First-principles data

rhombohedral Rb4MgBr6 (space group R-3c, no. 167) by r2SCAN+rVV10 shifted to the HSE06 gap → real part of the refractive index at 589 nm with the electric field perpendicular to c 1.70, n (E ∥ c, λ = 589 nm) 1.71
tetragonal CdZnSi2As4 (space group I-4, no. 82), T/K = 600 by r2SCAN → 50% quantile of the κL-weighted phonon frequency distribution 37 1/cm, 90% quantile of the κL-weighted phonon frequency distribution 109 1/cm
Mn2ZnAs2 (space group P-3m1) by AM05 → spin magnetic moment of Mn 2.80 μ_B
monoclinic Zn2Ni3O8 (space group C2/m, no. 12) by r2SCAN+U with spin–orbit coupling (remark: The undoped crystal's own electrons and holes change the coefficient by 10 μV/K or more up to 10¹⁹ per cm³ at 900 K, and the second set's often at heavier doping and lower temperature too. Those values hang on the gap, and on giving electrons and holes the same relaxation time. HSE06 gives these bands a gap of 2.32 eV) → undoped Seebeck coefficient at 600 K -264 μV K⁻¹, undoped Seebeck coefficient at 900 K -186 μV K⁻¹
monoclinic KFeB4O6F3 (space group P21/c, no. 14) by r2SCAN+U → electron mass parallel to the c-axis 14 m_0
triclinic LaCuW2O8 (space group P-1, no. 2) by r2SCAN → phonon contribution to the Helmholtz free energy (T = 50 K) 66 meV atom⁻¹, phonon contribution to the Helmholtz free energy (T = 100 K) 63 meV atom⁻¹, phonon contribution to the Helmholtz free energy (T = 200 K) 52 meV atom⁻¹, phonon contribution to the Helmholtz free energy (T = 298 K) 32 meV atom⁻¹, phonon contribution to the Helmholtz free energy (T = 600 K) -63 meV atom⁻¹, phonon contribution to the Helmholtz free energy (T = 1000 K) -245 meV atom⁻¹
(10-11)-oriented rhombohedral ZrTa2Ir2Ga2 surface (space group R-3m, no. 166), 11.1 Å thick film by HISS → vacuum work function 4.56 eV
Cs6OTe2 (space group P-3), I substituting for Te, 1 in 6 by PBEsol (remark: doubtful: the moment doesn't fit the electron count, so bands are partly filled on this k-mesh) → total spin magnetic moment of the cell 0.749 μ_B, maximum local spin moment 0.006 μ_B
monoclinic Ca5VO6 (space group C2/m, no. 12) by r2SCAN+U and HSE06 → vibrational frequency with the highest IR intensity 290 1/cm, integrated IR intensity (strongest peak) 1561 km/mol, summed IR intensity ΣI_IR 7862 km/mol, highest polar LO phonon frequency 583 1/cm
MnScO3 (space group P21/c) by r2SCAN+U → phonon contribution to the Helmholtz free energy (T = 50 K) 68 meV atom⁻¹, phonon contribution to the Helmholtz free energy (T = 100 K) 67 meV atom⁻¹, phonon contribution to the Helmholtz free energy (T = 200 K) 59 meV atom⁻¹, phonon contribution to the Helmholtz free energy (T = 298 K) 45 meV atom⁻¹, phonon contribution to the Helmholtz free energy (T = 600 K) -35 meV atom⁻¹, phonon contribution to the Helmholtz free energy (T = 1000 K) -197 meV atom⁻¹
monoclinic Fe2VSe4 (space group C2/m, no. 12) by HSE06 → theoretical direct gap Eg^dir 0.25 eV
orthorhombic LaEu2Pt3Pb3 (space group Amm2, no. 38) by r2SCAN → partial DOS of La 5d states at EF per eV and La atom 0.75, partial DOS of La 4f states at EF per eV and La atom 0.093, partial DOS of Eu 5d states at EF per eV and Eu atom 0.55, partial DOS of Eu 4f states at EF per eV and Eu atom 1.61, partial DOS of Pt 5d states at EF per eV and Pt atom 0.23, partial DOS of Pb 6s states at EF per eV and Pb atom 0.024
trigonal TaMn3 (space group P3m1, no. 156) by r2SCAN (remark: metallic, and in good metals electrons carry most of the heat) → Pugh's ductility index (B/G) 1.04, longitudinal acoustic velocity 4.88 km s⁻¹, shear sound velocity 3.17 km s⁻¹, mean acoustic wave velocity 3.48 km s⁻¹, Debye temperature 429 K, κ_min 1.1 W m-1 K-1
MgxZn1−xWO4 (x = 0.35) (space group P2/c, no. 13), random alloy by HSE06 → bandgap calculated with spin–orbit coupling (SOC) 4.54 eV, theoretical direct gap Eg^dir 4.59 eV, theoretical bandgap bowing coefficient b 0.16 eV
Cs3ReO5 (space group Cmcm), S substituting for O (site 3 of 3), 1 in 20 by MN15 → theoretical largest Eg near the Fermi energy 4.681 eV, theoretical gap between the highest occupied and lowest unoccupied levels 4.681 eV
tetragonal NbAs (001) on top of B2 TmTl (100) by r2SCAN+rVV10 → d_min (film–substrate) 2.92 Å
orthorhombic Mg2Ir2In (space group Immm, no. 71) by r2SCAN → incompressibility 116 GPa
tetragonal SrCaOTe (space group P4/nmm, no. 129) by r2SCAN → mean atoms-in-molecules (AIM) charge on Sr 1.47 e, mean atoms-in-molecules (AIM) charge on Ca 1.54 e, mean atoms-in-molecules (AIM) charge on O -1.53 e, mean atoms-in-molecules (AIM) charge on Te -1.48 e
cubic CaS (100) on top of tetragonal AgAlS2 (101) by r2SCAN+rVV10 → ideal work of separation 0.54 J m-2, d_min (film–substrate) 2.48 Å, dipole potential step across the interface -1.20 eV
tetragonal In2SnTe (space group I-42d, no. 122) by r2SCAN+rVV10 → first-neighbor distance r(In–Sn) 2.78 Å, first-neighbor distance r(In–Te) 2.93 Å
monolayer antimonene supported on IrTe2 by r2SCAN+rVV10 with HSE06 band edges (remark: this method failed a lab check: a barrier's change between two contacts, against spectra) → n-type Schottky barrier 0.942 eV
rhombohedral Sc2Ru3Pt (space group R-3m, no. 166) by SevenNet-0 (machine-learned potential) → lowest q = 0 optical phonon frequency ν_opt (minus sign if imaginary) 43.83 1/cm
monoclinic V2O3(SeO3)2 (space group P21/c, no. 14) by r2SCAN → C46 4.6 GPa
BiScO4 (space group P2/c), electrons by r2SCAN with spin–orbit coupling → maximum PF/τ at room temperature 4.8 ×10¹⁰ W/(m K² s), maximum PF/τ at 600 K 16 ×10¹⁰ W/(m K² s), maximum PF/τ at 900 K 30 ×10¹⁰ W/(m K² s)